With r2SCAN meta-GGA, we obtain for CaNiC2 (P4/mmm) a conventional cell volume of 63.76 Å³, a number of formula units Z of 1 and a volume per atom of 15.94 Å³.
With PET-OMAD-S (machine-learned potential), we obtain for YIn5N6 (#10) a unit-cell volume of 154.4 Å³, a number of formula units Z of 1 and a volume per atom of 12.87 Å³.
Calculations on Sc4Cu2Ga5 (#10) with r2SCAN meta-GGA yield a unit cell volume of 192.2 Å³ and a number of formula units Z of 1.
With DFT (PBEsol), we obtain for Rb2InBiCl6 (#146) a volume of the unit cell (hexagonal axes) of 1026 Å³ and a number of formula units Z of 3.
With vdW-DF-cx, we obtain for PdAuAg6 (#123) a unit cell volume (8 atoms) of 134.0 Å³.
Calculations on Bi3GaBr3 (#221) with DFT (PBE) yield a volume of the conventional unit cell of 232.3 Å³, a number of atoms in the cell of 7 and a volume per atom of 33.19 Å³.
Calculations on AuInTe2 (#121) with r2SCAN meta-GGA yield a unit cell volume of 557.9 Å³ and a number of atoms in the cell of 16.
Calculations on CaS3 (#41) with Hartree-Fock (remark: doubtful: it relaxed to a cell whose proportions differ from the given one's by over 8%) yield a unit-cell volume (Z = 4) of 411.6 Å³.
Calculations on Ir with r2SCAN meta-GGA yield a unit cell volume of 56.81 Å³, a number of atoms in the cell of 4 and a volume per atom of 14.20 Å³.
Calculations on Fe2CoSn (#216) with r2SCAN meta-GGA yield a cell volume (Z = 4) of 213.0 Å³.
With r2SCAN meta-GGA, we obtain for MgTiF6 (#148) a unit cell volume (hexagonal axes) of 317.8 Å³, a number of atoms in the cell of 24 and a volume per atom of 13.24 Å³.
Calculations on B1 LaS with DFT (PBEsol) yield a conventional cell volume (8 atoms) of 195.7 Å³.
Calculations on TiSF2 (#123) with DFT (PBEsol) yield a volume of the unit cell (Z = 1) of 69.33 Å³ and a volume per atom of 17.33 Å³.
Calculations on Ba2BiVN4 (#99) with DFT (PBEsol) yield a unit cell volume of 141.9 Å³ and a number of formula units Z of 1.
Calculations on InGaPSb (#160) with PET-OMAD-S (machine-learned potential) yield a unit cell volume (hexagonal axes) of 322.7 Å³ and a number of formula units Z of 3.
Calculations on VSb2 (#140) with HSE06 hybrid DFT yield a conventional cell volume of 234.5 Å³ and a number of formula units Z of 4.